DFT results

We ran DFT-r2SCAN on CaMnHf2Se6 in R3 and found that its V/N is 25 Å³/atom.

When scheelite-type scandium vanadate is calculated with DFT-r2SCAN, the εs is 22.

When CsLi6BiO6 in R-3m is calculated with DFT-r2SCAN, the V/N is 11 Å³/atom.

When negative charge carriers (e⁻) in digallium pentatelluride in I4/m is calculated with r2SCAN with spin–orbit coupling (remark: The undoped crystal's own electrons and holes change the coefficient by 10 μV/K or more up to 10¹⁸ per cm³ at 900 K, and the second set's often at heavier doping and lower temperature too. Those values hang on the gap, and on giving electrons and holes the same relaxation time. r2SCAN usually makes a gap too narrow. HSE06 gives these bands a gap of 1.44 eV), the maximum power factor per unit relaxation time (PF/τ) at 300 K is 15 ×10¹⁰ W/(m K² s), the maximum power factor per unit relaxation time (PF/τ) at 600 K is 45 ×10¹⁰ W/(m K² s) and the maximum power factor per unit relaxation time (PF/τ) at 900 K is 72 ×10¹⁰ W/(m K² s).

We ran r2SCAN+rVV10 on C7H6CdN4S2 in P21/c and found that its ratio of bulk modulus to shear modulus is 2.14, its longitudinal sound velocity is 3.66 km s⁻¹, its vt is 1.96 km s⁻¹, its mean acoustic wave velocity is 2.19 km s⁻¹, its Debye temperature TD is 280 K and its κL,min is 0.78 W/(m·K).

When NiSn2 in Fm-3m is calculated with DFT-r2SCAN, the mean atoms-in-molecules (AIM) charge on Ni is -0.51 e and the mean atoms-in-molecules (AIM) charge on Sn is 0.25 e.

When Ba4FeGa2S6F4 in Pnma is calculated with DFT-r2SCAN, the valence band edge splitting ΔEv between spin channels is 0.93 eV and the energy separation between the spin-up and spin-down conduction band minima is 1.50 eV.

When RhSi(110)/YPtSb(110) is calculated with r2SCAN+rVV10 (remark: this method failed a lab check: work of separation), the work of separation (WoS) is 2.47 J m-2.

When the Se(Br) defect (next to 1 Mn) in Rb2MnBr4 in I4/mmm (1 out of 16) is calculated with r2SCAN+rVV10, the calculated largest energy gap near the Fermi level is 1.832 eV and the calculated E_gap (HOMO-LUMO) is 0.438 eV.

We ran DFT-r2SCAN on orthorhombic lanthanum indate (600 K) and found that its median mean free path (MFP) of heat-conducting phonons is 16 nm, its median group speed of heat-conducting phonon modes is 2.6 km s⁻¹ and its median relaxation time τ of the heat carriers is 4.9 ps.

When La2MoSiO8 in P21/c (600 K) is calculated with DFT-r2SCAN, the lattice thermal conductivity κL is 1.2 W/(m·K), the monoisotopic lattice thermal conductivity is 1.2 W/(m·K), the κL at 100 nm grain size is 1.2 W/(m·K), the phonon thermal diffusivity is 0.43 mm²/s, the volumetric heat capacity at constant volume is 2.81 MJ/(m³ K) and the heat-capacity-weighted mean anharmonic linewidth relative to frequency (%) is 5.8.

When PtAg2Cu in Cmmm (keeping the PtPd2Cu lattice) is calculated with HISS, the calculated band gap Eg is 0.0 eV.

We ran r2SCAN+rVV10 on FeAs4 in C2/m and found that its calculated minimum direct energy gap is 0.323 eV.

We ran r2SCAN+U on Cs2KVF6 in R-3m and found that its separation of the two highest valence bands in the VBM spin channel is 0.00 eV.

When Na2HgTe2 in Ibam is calculated with DFT-HSE06, the calculated band gap Eg is 1.3 eV.

We ran r2SCAN+rVV10 on BaCaZnSb2 in Cmc21 and found that its electric field gradient Vzz at Ba is 4.38 ×10²¹ V/m², its Ba-site field-gradient asymmetry parameter is 0.81, its unsigned quadrupole coupling constant (QCC) of Ba is 25.0 MHz, its highest ν_NQR(Ba) is 13.8 MHz, its electric field gradient Vzz at Ca is 1.18 ×10²¹ V/m² and its Ca-site field-gradient asymmetry parameter is 0.05.